Computed values

[r²SCAN+rVV10] La3Te4Br (space group Pnma): calculated direct gap E_g^dir = 0.24 eV, calculated electronic band gap E_g with SOC included = 0.08 eV
[DFT (PBEsol)] RuIn3 (space group P42/mnm): calculated electronic band gap = 0.18 eV
[r2SCAN meta-GGA] La2Hf2O5Se2 (space group I4/mmm), -1.5% biaxial strain parallel to (001): lattice parameter along the a axis = 3.990 Å, lattice constant c = 25.19 Å, ρ = 7.227 g/cm^3, avg. NN distance r_NN = 2.294 Å, shortest Hf–X distance (X in the first shell) = 1.928 Å, longest Hf–X distance (X = first-shell neighbor) = 2.066 Å
[r2SCAN meta-GGA] GdBiO3 (space group Cm): per-atom electron population of the occupied Gd(5d) states = 1.2, band center ε_5d − E_VBM of occupied Gd states = -2.32 eV, per-atom electron population of the occupied Gd(4f) states = 7.1, band center ε_4f − E_VBM of occupied Gd states = -2.02 eV, per-atom electron population of the occupied Bi(6s) states = 1.7, band center ε_6s − E_VBM of occupied Bi states = -7.90 eV
[HSE06 + spin-orbit coupling] Ag8SF6 (space group R-3), electrons: S at carrier concentration 1e+18 cm⁻³ and T = 600 K = -466 μV/K, S at carrier concentration 1e+19 cm⁻³ and T = 600 K = -272 μV/K, S at carrier concentration 1e+20 cm⁻³ and T = 600 K = -106 μV/K
[r2SCAN meta-GGA] Y3Ni6N (space group P21/m) (remark: the magnetic order is undecided): magnetic moment per atom = 0.09 μB/atom
[HSE06 hybrid DFT] K2ZnCoF6 (space group Fm-3m): largest sphere-integrated Co moment magnitude = 2.65 μ_B
[r2SCAN meta-GGA] SrRuPdAs2 (space group I-4m2): ΔE_f = -0.72 eV atom⁻¹
[r²SCAN+U] Sr4Y2Fe6O15 (space group Fmm2): electric field gradient (EFG) V_zz at yttrium nuclei = -5.43 ×10²¹ V/m², quadrupole asymmetry parameter for yttrium = 0.82
[r²SCAN+rVV10] La2NiSb4 (space group P-4m2): ρ = 7.15 g/cm^3, incompressibility K = 70.2 GPa
[r²SCAN+D3(BJ)] PdS2Cl6 (space group P-1), external pressure of 2 GPa (remark: doubtful: it relaxed to a cell whose proportions differ from the given one's by over 8%): atomic volume = 22.7 Å³ per atom
[r²SCAN with HSE06 band edges] Bi12SnO20 (space group I23), substitutional Pb impurity at the Bi site (PbBi): (-/+) thermodynamic transition level above the valence band edge = 1.02 eV, (-/+) thermodynamic transition level below the conduction band edge = 2.49 eV
[r²SCAN shifted to the HSE06 gap] AgVO2F2 (space group P21/m): long-wavelength index of refraction = 2.15, clamped-ion dielectric permittivity ε(∞) = 4.64, refractive index n (λ = 589 nm) = 2.32, zero-frequency electronic birefringence Δn(0) = 0.277, Δn at 589 nm = 0.334, E_onset (direct absorption, α = 1/μm) = 2.66 eV
[r²SCAN+rVV10] Sn2BiSb (space group R-3m): ε_2^inter(3 eV) = 3.5, ε_2^inter(5 eV) = 1.6
[r2SCAN meta-GGA] Tl2Mn2O7 (space group Fd-3m), (110) face: work function φ = 6.23 eV
[r²SCAN with HSE06 band edges] chalcopyrite AgAlSe2, substitutional F impurity at the Se site (FSe): free-to-bound emission linewidth at 300 K (hole capture in charge state -1) = 0.37 eV
[r2SCAN meta-GGA] LiGaSSe (space group I212121): m_h* (harmonic average over directions) = 0.576 m_0
[HSE06 + spin-orbit coupling] Cs2PdI2Cl4 (space group I4/mmm), electrons: maximum PF/τ at 300 K with a Seebeck coefficient of at least 100 μV/K in magnitude = 20 ×10¹⁰ W/(m K² s)
[r2SCAN meta-GGA] melilite-type Pr2Be2GeO7: dimensionless Fröhlich coupling strength for electrons = 1.96, electron polaron stabilization energy = 138 meV, polaron effective mass m*_p (electron) = 0.77 m_0, α_h = 5.39, hole-polaron binding energy E_b = 401 meV, m_pol (holes) = 20 m_0
[r²SCAN with HSE06 band edges] BeZnGe2As4 (space group I-4), Ge vacancy (VGe), crystallographic site 2b, atomic coordinates (0, 0, 0.5) (remark: further charges may be stable): (3-/0) thermodynamic transition level above the valence band edge = 1.14 eV, (3-/0) thermodynamic transition level below the conduction band edge = 0.17 eV
[r²SCAN+rVV10] Fm-3m Cu(100) on I-42d MgSiAs2(001): d_min (film–substrate) = 2.36 Å, interfacial dipole = -0.633 eV
[r²SCAN+rVV10] MgTe5 (space group C2): calculated electronic band gap = 0.49 eV
[r²SCAN+rVV10] I41md TaAs(001) on P3121 GeO2(10-11): d_min (film–substrate) = 2.13 Å
[r²SCAN+rVV10] Rb2TiAt6 (space group Fm-3m): hull distance = 0.0 meV/atom, ρ = 6.32 g/cm^3, formation enthalpy with spin-orbit coupling = -0.921 eV atom⁻¹